* Ru2TaYb in P4/mmm, tetragonal: DFT-r2SCAN distance to the convex hull 0.0 meV/atom, cohesive energy per atom 6.05 eV atom⁻¹, density of states at the Fermi level 1.10 per eV per atom, γ_bare 10.40 mJ/(mol K²), D_calc 13.42 g/cc, E_form (SOC) -0.440 eV atom⁻¹
* Rh2Ir2Cu in P-3m1: DFT-r2SCAN distance to the convex hull 76 meV/atom, cohesive energy per atom 5.75 eV atom⁻¹, density of states at the Fermi level 1.36 per eV per atom, γ_bare 16.05 mJ/(mol K²), D_calc 15.92 g/cc, E_form (SOC) 0.050 eV atom⁻¹
* ZnPd2Mg8 in C2/m, monoclinic: DFT-r2SCAN distance to the convex hull 30 meV/atom, cohesive energy per atom 2.43 eV atom⁻¹, density of states at the Fermi level 0.31 per eV per atom, γ_bare 7.9 mJ/(mol K²), D_calc 3.75 g/cc
* ZnAuSc in P-62m, hexagonal: DFT-r2SCAN distance to the convex hull 0.0 meV/atom, cohesive energy per atom 3.65 eV atom⁻¹, density of states at the Fermi level 0.78 per eV per atom, γ_bare 5.55 mJ/(mol K²), D_calc 9.42 g/cc, E_form (SOC) -0.712 eV atom⁻¹
* Ba3Ag9Ga2 in Immm: DFT-r2SCAN distance to the convex hull 78 meV/atom, cohesive energy per atom 2.87 eV atom⁻¹, density of states at the Fermi level 0.48 per eV per atom, γ_bare 16.0 mJ/(mol K²), D_calc 7.50 g/cc
* Al5AgPtLa in Imm2, orthorhombic: DFT-r2SCAN distance to the convex hull 55 meV/atom, cohesive energy per atom 4.42 eV atom⁻¹, density of states at the Fermi level 0.29 per eV per atom, γ_bare 5.52 mJ/(mol K²), D_calc 6.30 g/cc, E_form (SOC) -0.617 eV atom⁻¹
* Mg23Al30 in R-3: DFT-r2SCAN distance to the convex hull 1 meV/atom, cohesive energy per atom 2.79 eV atom⁻¹, density of states at the Fermi level 0.39 per eV per atom, γ_bare 48.8 mJ/(mol K²), D_calc 2.27 g/cc
* Ti3ScC2S2 in P3m1, trigonal: DFT-r2SCAN distance to the convex hull 75 meV/atom, cohesive energy per atom 6.33 eV atom⁻¹, density of states at the Fermi level 0.47 per eV per atom, γ_bare 8.80 mJ/(mol K²), D_calc 4.39 g/cc
* LaYCo2Ga2 in P-3m1: DFT-r2SCAN distance to the convex hull 165 meV/atom, cohesive energy per atom 4.19 eV atom⁻¹, density of states at the Fermi level 0.87 per eV per atom, γ_bare 12.36 mJ/(mol K²), D_calc 6.61 g/cc
* Sb2Se in C2/m, monoclinic: r2SCAN+rVV10 distance to the convex hull 75 meV/atom, cohesive energy per atom 2.85 eV atom⁻¹, density of states at the Fermi level 0.32 per eV per atom, γ_bare 2.25 mJ/(mol K²), D_calc 6.52 g/cc, E_form (SOC) -0.081 eV atom⁻¹
* Y4Ga2C in I4/mmm: DFT-r2SCAN distance to the convex hull 102 meV/atom, cohesive energy per atom 4.81 eV atom⁻¹, density of states at the Fermi level 0.08 per eV per atom, γ_bare 1.33 mJ/(mol K²), D_calc 5.00 g/cc
* Fe3Ce4B6 in R-3m, rhombohedral: DFT-r2SCAN distance to the convex hull 18 meV/atom, cohesive energy per atom 5.53 eV atom⁻¹, density of states at the Fermi level 0.64 per eV per atom, γ_bare 19.6 mJ/(mol K²), D_calc 7.34 g/cc
* Au2Pt5Pd5 in P-1, triclinic: DFT-r2SCAN distance to the convex hull 55 meV/atom, cohesive energy per atom 4.65 eV atom⁻¹, density of states at the Fermi level 1.36 per eV per atom, γ_bare 38.5 mJ/(mol K²), D_calc 17 g/cc, E_form (SOC) -0.019 eV atom⁻¹
* ThIn3 in Pm-3m: DFT-r2SCAN distance to the convex hull 0.0 meV/atom, cohesive energy per atom 3.74 eV atom⁻¹, density of states at the Fermi level 0.57 per eV per atom, γ_bare 5.32 mJ/(mol K²), D_calc 9.08 g/cc, E_form (SOC) -0.457 eV atom⁻¹; vs observed: density 9.25 g/cm³ (L12, 298 K, X-ray powder diffraction)
* Au6MnHf in C2/m, monoclinic: DFT-r2SCAN distance to the convex hull 43 meV/atom, cohesive energy per atom 4.11 eV atom⁻¹, density of states at the Fermi level 0.33 per eV per atom, γ_bare 6.24 mJ/(mol K²), D_calc 16.76 g/cc, E_form (SOC) -0.359 eV atom⁻¹
* TiNb2Mo5 in I4/mmm: DFT-r2SCAN distance to the convex hull 39 meV/atom, cohesive energy per atom 5.81 eV atom⁻¹, density of states at the Fermi level 0.67 per eV per atom, γ_bare 12.72 mJ/(mol K²), D_calc 9.19 g/cc
* Eu2SbH in P4/nmm, tetragonal: DFT-r2SCAN distance to the convex hull 0.0 meV/atom, cohesive energy per atom 3.39 eV atom⁻¹, density of states at the Fermi level 0.36 per eV per atom, γ_bare 3.36 mJ/(mol K²), D_calc 7.09 g/cc, E_form (SOC) -1.084 eV atom⁻¹
* EuSr2TeO6 in P2_1/c, monoclinic: DFT-r2SCAN distance to the convex hull 62 meV/atom, cohesive energy per atom 5.05 eV atom⁻¹, density of states at the Fermi level 0.10 per eV per atom, γ_bare 2.5 mJ/(mol K²), D_calc 6.16 g/cc, E_form (SOC) -2.538 eV atom⁻¹
* Ga2La5As in I4/mcm, tetragonal: DFT-r2SCAN distance to the convex hull 58 meV/atom, cohesive energy per atom 4.30 eV atom⁻¹, density of states at the Fermi level 0.86 per eV per atom, γ_bare 16.32 mJ/(mol K²), D_calc 6.52 g/cc
* GaLaP in C2/m, monoclinic: r2SCAN+rVV10 distance to the convex hull 92 meV/atom, cohesive energy per atom 4.74 eV atom⁻¹, density of states at the Fermi level 0.26 per eV per atom, γ_bare 1.86 mJ/(mol K²), D_calc 5.35 g/cc
* MnAl2 in Pnma: DFT-r2SCAN distance to the convex hull 9 meV/atom, cohesive energy per atom 3.73 eV atom⁻¹, density of states at the Fermi level 0.37 per eV per atom, γ_bare 2.64 mJ/(mol K²), D_calc 4.25 g/cc
* Sr5Ge5Si2 in C2/m: DFT-r2SCAN distance to the convex hull 92 meV/atom, cohesive energy per atom 3.66 eV atom⁻¹, density of states at the Fermi level 0.31 per eV per atom, γ_bare 8.8 mJ/(mol K²), D_calc 4.44 g/cc
* TiMnN2 in I4_1/amd, tetragonal: DFT-r2SCAN distance to the convex hull 30 meV/atom, cohesive energy per atom 5.61 eV atom⁻¹, density of states at the Fermi level 0.30 per eV per atom, γ_bare 2.84 mJ/(mol K²), D_calc 5.68 g/cc
* SnAg2Ca3 in P-3m1, trigonal: DFT-r2SCAN distance to the convex hull 38 meV/atom, cohesive energy per atom 3.03 eV atom⁻¹, density of states at the Fermi level 0.30 per eV per atom, γ_bare 4.20 mJ/(mol K²), D_calc 4.84 g/cc, E_form (SOC) -0.485 eV atom⁻¹